Within PBEsol, ZrRu₂Ge (space group P4/mmm) (remark: doubtful: the k-mesh, or the interpolation on it, may be too coarse) is found to have a thermal expansion coefficient across the c axis at 300 K of 6.990 10⁻⁶/K and a thermal expansion coefficient along the c axis at 300 K of 10.07 10⁻⁶/K.